crystal; space group; method; HSE06 spin-splitting energy ΔE at the CBM [meV]; coefficient of the k-linear term in the conduction-band-edge spin splitting calculated with HSE06 [eV Å]; Rashba contribution to the spin texture at the conduction band edge (HSE06) [%]; single-axis share of the spin texture at the conduction band minimum in HSE06 [%]; overall single-axis fraction of the CBM spin texture (HSE06) [%]; HSE06 VBM valley splitting [meV]
monoclinic Ga5As3Te3; Pc; HSE06 with spin-orbit coupling; 2; 0.339; 36; 73; 73; 0.000